| Formula | Space group | Case | Theory | Remark | Result | experimental value |
|---|---|---|---|---|---|---|
| orthorhombic Cs3NbTe2S2 | Fmm2 | - | r2SCAN+rVV10 | - | energy above the hull (EAH) 47 meV atom⁻¹; crystal binding energy relative to isolated atoms 3.78 eV per atom; density 3.98 g/cm3; energy of formation including the spin-orbit interaction -1.247 eV per atom | - |
| monoclinic Bi2Se3 | C2/m | selenium vacancy, site 4i at 0.43 0 0.14, in the growth that favours it most | r2SCAN+rVV10 with HSE06 band edges | further charges may be stable | formation energy at the VBM for charge state +2 -0.32 eV; formation energy at the VBM for charge state 0 1.18 eV | - |
| trigonal KCdSbCl6 | P312 | - | r2SCAN with spin–orbit coupling | - | valence-band spin splitting 0.00 meV; spin-splitting energy ΔE (CB) 280 meV | - |
| monoclinic NiIr3Ge4 | Pm | - | r²SCAN | - | bulk modulus 179 GPa | - |
| wurtzite-derived Zn3WN4 | - | tungsten vacancy, in equilibrium with the phases into which the crystal would decompose | r2SCAN with HSE06 band edges | further charges may be stable | formation energy at the VBM for charge state +4 2.78 eV; formation energy at the VBM for charge state +3 3.55 eV; formation energy at the VBM for charge state +2 3.61 eV; formation energy at the VBM for charge state +1 5.67 eV; formation energy at the VBM for charge state 0 7.06 eV; formation energy at the VBM for charge state -1 9.71 eV | - |
| monoclinic Ta2CuPdAl2 | C2/m | - | HISS | - | average volume per atom 14.9 Å³/atom | - |
| orthorhombic K3TlZn2Si2Te8 | P222 | temperature: 300 | r²SCAN | - | highest principal lattice thermal conductivity (LTC) at 300 K from an r2SCAN phonon BTE calculation 0.78 W m⁻¹ K⁻¹; lattice contribution to the thermal conductivity at 300 K (directional average, single isotope per element, r2SCAN + BTE) 0.43 W m⁻¹ K⁻¹; four-phonon scattering fraction for heat-carrying modes at 300 K from the Boltzmann transport equation with r2SCAN 26.8 %; mean free path above which phonons carry half of the heat at 300 K (Boltzmann transport, r²SCAN) 2.6 nm; aa component of the lattice thermal conductivity tensor at 300 K (BTE with r2SCAN force constants) 0.22 W m⁻¹ K⁻¹; BTE-calculated b-direction phonon thermal conductivity κ_ph at 300 K in r2SCAN 0.25 W m⁻¹ K⁻¹ | - |
| orthorhombic Y3Pd3InAl2 | Amm2 | - | r²SCAN | - | imaginary dielectric function ε_2 (interband only) at 3 eV 12; imaginary dielectric function ε_2 (interband only) at 5 eV 7.5 | - |
| trigonal SrCd2Sb2 (10-12) | P-3m1 | terminated by half a layer of Sr, with Cd beneath | r2SCAN+rVV10 | - | E_surf 0.66 J/m2 | - |
| tetragonal NiFe (100) | P4/nmm | 3.7 Å film | PBEsol | - | E_surf 2.79 J/m2 | - |
| AlIrO4 | Cmmm | - | HSE06 | - | E_form -1.66 eV per atom | - |
| rhombohedral Y2Ti2Co15 | R-3m | - | r²SCAN | - | electronic density of states at the Fermi level N(E_F) 0.62 per eV per atom | - |
| tetragonal Ru2IrO6 | P4_2/mnm | - | r²SCAN | - | E_form -1.12 eV per atom | - |
| monoclinic MgPd3As | C2/m | - | r2SCAN+rVV10 | - | density 9.02 g/cm3; energy relative to competing phases 27 meV atom⁻¹; crystal binding energy relative to isolated atoms 4.18 eV per atom; D(E_F) 0.37 per eV per atom | - |
| KMnBr3 | Pnma | - | r2SCAN+U+rVV10 | - | EFG tensor eigenvalue V_zz for K -0.70 ×10²¹ V/m²; electric field gradient asymmetry η at the potassium nucleus 0.81; magnitude of the K quadrupole coupling constant 1.03 MHz; K NQR frequency ν_NQR (highest line) 0.566 MHz; EFG tensor eigenvalue V_zz for Mn -2.11 ×10²¹ V/m²; electric field gradient asymmetry η at the manganese nucleus 0.69 | - |
| Co5Pd2Ni5 | C2/m | -2% biaxial strain in the (010) plane | EAM (force field) | - | average volume per atom 11.6 Å³/atom | - |
| Co(0001) on top of SnO2-terminated BaSnO3(001) | - | - | r2SCAN+rVV10 | this method failed a lab check: a work of adhesion's change between two substrates | work of separation (WoS) 1.88 J/m2; work of adhesion W_ad (at most 2γ_metal) 1.88 J/m2; equilibrium contact angle 105 degrees | - |
| trigonal Rb2Al2Sb2O7 | P-3m1 | - | r²SCAN | - | conduction-band density-of-states effective mass 1.2 m₀; N_c at 300 K 3.4e+19 cm^-3; energy separation to the next conduction band 1.27 eV; effective mass (holes) 5.1 m₀; valence-band density-of-states effective mass 11 m₀; effective density of states at the valence band edge at 300 K 9.7e+20 cm^-3 | - |
| Zr3O | R32 | - | r²SCAN | - | plasma energy ħω_p along a 1.4 eV; plasma energy along the c axis 2.2 eV | - |
| rhombohedral ZnO (11-20) | R3m | 8.1 Å film | r²SCAN | - | E_vac − E_VBM 6.12 eV | ZnO (P63mc): surface ionisation energy 7.82 eV (photothreshold) |
| K6S2Se | I4/mmm | - | PBEsol | - | static dielectric constant 6.2 | - |
| triclinic BaAl2ZrO6 | P-1 | - | r²SCAN | - | E_form -3.43 eV per atom | - |
| monoclinic Pt3Pd7 | C2/m | - | PBEsol | - | Θ_D (elastic) 274.3 K | - |
| P63/mmc SrIn2P2(0001) on I-42m Cu2CdSiTe4(110) | - | - | r2SCAN+rVV10 with HSE06 band edges | - | E_v(SrIn2P2) - E_v(Cu2CdSiTe4) 0.13 eV; E_c(SrIn2P2) - E_c(Cu2CdSiTe4) -0.01 eV | - |